Simulation summary

high-pressure orthorhombic FeP₄ by DFT-r2SCAN => average Bader volume of Fe 10.0 Å^3, average Bader volume of P 15.1 Å^3
natrochalcite-type NaCo₂Mo₂O₁₀H₃ by r²SCAN+U => C11 130 GPa, C12 41.3 GPa, C13 51.6 GPa, C22 99.7 GPa, C23 34.8 GPa, C33 102 GPa
Ba₇Cu₈ZnSi₁₆O₄₈ in P1 by DFT-HSE06 (remark: the magnetic order is undecided) => largest atomic magnetic moment 0.74 μ_B, μ_0M_s 0.00 T, energy of the lowest non-ferromagnetic order relative to the ferromagnetic state -2.5 meV per magnetic atom
CsPb(BF₄)Cl₂ in P-4m2 by DFT-HSE06 => calculated band gap 4.45 eV
SrPdSb in P6₃/mmc, (11-20) slab, d_slab = 11.2 Å by DFT-PBEsol => surface formation energy 0.97 J/m2
Sr₂P₆O₁₇ in P2₁ by DFT-r2SCAN => strongest IR peak position 931 cm⁻¹, integrated IR intensity (strongest peak) 1436 km/mol, total IR intensity 17534 km/mol, highest longitudinal-optic (LO) polar mode frequency 1385 cm⁻¹
RbBiF₆ in R-3, p-type carriers by r²SCAN + SOC (remark: The holes are so heavy that they may hop rather than move in bands, which the calculation assumes) => thermoelectric power at 900 K and a carrier density of 1e+18 cm⁻³ 953 μV K⁻¹, thermoelectric power at 900 K and a carrier density of 1e+19 cm⁻³ 755 μV K⁻¹, thermoelectric power at 900 K and a carrier density of 1e+20 cm⁻³ 557 μV K⁻¹, thermoelectric power at 900 K and a carrier density of 1e+21 cm⁻³ 358 μV K⁻¹
Cs₂CeCl₆ in Fm-3m by r²SCAN+rVV10 shifted to the HSE06 gap => static refractive index n(0) 1.78, ion-clamped dielectric constant 3.17, real part of the complex refractive index at 589 nm 1.83, V-number 18, lowest photon energy with direct absorption coefficient α_dir ≥ 1 μm⁻¹ 3.54 eV, calculated absorption onset relative to the band gap 0.19 eV
CuNpF₆ in P-1 by DFT-r2SCAN => me* at 10° from b 4.5 m0, electron effective mass at 11° from the c axis 4.8 m0
Zr₂Si in I4/mcm by DFT (LDA) (remark: doubtful: it includes the strain energy of another functional's geometry) => formation energy -0.82 eV per atom; vs experimental value: formation enthalpy -210 kJ/mol (298 K)
Co₂InGe₂ in C2/m by DFT-r2SCAN => cell volume per atom 15.1 Å³ per atom
YB₆(110) covered by Co₂FeAl(110) by r²SCAN+rVV10 => work of separation per unit area 3.26 J/m2, shortest interatomic distance across the interface 2.00 Å, Φ(Co₂FeAl) − Φ(YB₆) -0.70 eV
LaMg₃P₃ in P6₃/mmc by r²SCAN shifted to the HSE06 gap => calculated absorption onset relative to the band gap 0.63 eV, lowest photon energy with direct absorption coefficient α_dir ≥ 10 μm⁻¹ 2.43 eV, absorption coefficient at 589 nm from direct transitions 1.7 per μm, η_max of an ideal 0.5 μm thick solar cell (direct transitions only) 14.5 %
BaHI(001) covered by Cu₂MgSiSe₄(110) by r²SCAN+rVV10 => work of separation per unit area 0.18 J/m2, shortest interatomic distance across the interface 2.87 Å, interface dipole Δ 0.32 eV
LaCu₃ in Pnma by DFT-r2SCAN => cell volume per atom 17.5 Å³ per atom
AgAlSe₂(110) grown on AgGaSe₂(110), fit 2 by r²SCAN+rVV10 with HSE06 band edges (remark: not checked against measurements) => valence band step from AgGaSe₂ to AgAlSe₂ -0.32 eV, conduction band step from AgGaSe₂ to AgAlSe₂ 0.61 eV
P-6m2 TaN(10-10) on Ibam Na3AgO2(110) by r²SCAN+rVV10 (remark: this method failed a lab check: work of separation) => work of separation per unit area 1.37 J/m2
crystalline MoTiC₂/Al₂O₃ gate stack, with 4.5 O/nm² at the interface by DFT-r2SCAN (remark: a learned potential made the glass) => separated-electrode WF 4.987 eV
LaNiSb in P-6m2 by DFT-r2SCAN => real part of the relative permittivity at 633 nm 4.6, imaginary part of the relative permittivity at 633 nm 11
SnI₂O₆F₂ in P2₁ by r²SCAN+rVV10 => hole DOS mass mdh 12 m0, effective DOS Nv (T = 300 K) 1e+21 cm^-3, energy separation between the two highest valence bands 0.00 eV
LiGeSe₂ in P-1, Cl_Se, 2i position, fractional coordinates 0.26, 0.66, 0.07 by DFT-HSE06 => ε(+/-) − Ev 1.37 eV, Ec − ε(+/-) 0.69 eV
Sb4TeS5 in Pmn21 by r²SCAN+D4 => G 11 GPa, Young's modulus 27 GPa
Cs₂Rb₂Sb₂O₅ in Cm by r²SCAN+rVV10 => 5p orbital population per Sb atom (occupied states) 1.8, centre of gravity of the occupied Sb 5p states with respect to the top of the valence band -2.83 eV, 2p orbital population per O atom (occupied states) 5.1, centre of gravity of the occupied O 2p states with respect to the top of the valence band -1.83 eV
K₂OsCOBr₅ in Pnma by r²SCAN+rVV10 => rate of change of the band gap with pressure -77.2 meV/GPa, calculated ∂Eg/∂(ln V) 1.30 eV, calculated V(∂Eg^dir/∂V) 1.30 eV, logarithmic volume derivative of the magnetic moment 0.06, K 16.9 GPa